First-principles data

HSE06 run on ordered Ba2Sb0.75P0.25 in Amm2 (remark: doubtful: the cell and its end members may not have kept one structure) finished: ΔE_mix vs. I4/mmm Ba2Sb and I4/mmm Ba2P = 14.28 meV/atom
rVV10 run on PbCdBr2I2 in C2/m, atomically thin sheet, 4 layers thick finished: cleaving energy = 0.26 J m⁻²
r²SCAN run on Sr2ScGaS5 in Cmc21, 600 K finished: κ-weighted median phonon group velocity for transport along the least conductive direction = 2.2 km s⁻¹, median phonon lifetime (heat-carrying modes, minimum-κ direction) = 8.0 ps
r²SCAN+rVV10 run on Cs2CaMgBi2 in P-4m2 finished: energy above the convex hull = 1 meV/atom, cohesion energy = 2.56 eV atom⁻¹, theoretical density = 5.07 g cm⁻³, formation energy per atom including spin-orbit coupling = -0.767 eV atom⁻¹
r²SCAN run on ordered Hf0.5Ti0.5As0.5P0.5 in P-3m1 finished: V/N = 17.5 Å3/atom
r²SCAN+U run on SrLaCoMnO6 in Cm finished: calculated dE_g^dir/d ln V = 0.62 eV, d ln μ/d ln V of the magnetic moment μ = 0.18, B = 180 GPa
optB86b-vdW+SOC run on BaMn2SbAs in I4mm (remark: not the ground state) finished: density of states within about 0.2 eV of the Fermi energy = 0.720 states/eV per atom, maximum local spin moment = 2.084 μ_B, maximum magnitude of the site-projected orbital moment = 0.034 μ_B
r²SCAN+U shifted to the HSE06 gap run on YUO4 in R-3m finished: refractive index at 589 nm (E ⊥ c) = 2.22, refractive index n_c at 589 nm = 2.28